r2SCAN run on ZrPd6Ga (Amm2) finished: unit cell volume (Z = 6) = 737.7 Å³
optB88-vdW run on HfNCl (R-3m, #166) finished: unit cell volume (hexagonal axes, Z = 6) = 309.3 Å³
PBE run on Zn2SSe (Ima2, #46) finished: unit cell volume (32 atoms) = 697.7 Å³, volume per atom = 21.80 Å³
HSEsol run on SrScGa (P4/nmm) finished: unit cell volume (6 atoms) = 168.4 Å³
SevenNet-0 (machine-learned potential) run on CuTiO2 (R3m, #160) (remark: doubtful: it relaxed to a cell whose proportions differ from the given one's by over 8%) finished: unit cell volume (hexagonal axes) = 125.3 Å³, number of atoms in the cell = 12
r2SCAN run on antifluorite Li2Se (Fm-3m, #225) finished: unit cell volume = 215.0 Å³, number of formula units Z = 4
PBEsol run on Co2RhAl (P4/mmm, #123) finished: unit cell volume (Z = 1) = 48.22 Å³, volume per atom = 12.06 Å³
vdW-DF-cx run on Sr2Zn3 (P-3m1, #164) finished: unit cell volume = 135.6 Å³, number of formula units Z = 1, volume per atom = 27.12 Å³